Compound & Space group & Theory & Isochoric specific heat capacity (298 K) [J g⁻¹ K⁻¹] \\
\hline
LiMn(SO4)(OH) (lithium manganese hydroxysulfate) & P2_1/c, No. 14 & r²SCAN+U & 0.810 \\
InAsO4·H2O & P-1, No. 2 & r²SCAN & 0.524 \\
TlDySe2 & R-3m & r²SCAN+rVV10 & 0.186 \\
InCaBr3 & Cmcm, No. 63 & r²SCAN+rVV10 & 0.308 \\
Fe3Si2O8 & P21/c & r²SCAN+U & 0.633 \\
Sr5N2Se2 & C2/m, No. 12 & r²SCAN+rVV10 & 0.337 \\
thorianite (thorium oxide) & - & r²SCAN & 0.232 \\
CuGeO3 (copper metagermanate) & P2_1/c, No. 14 & r²SCAN & 0.496 \\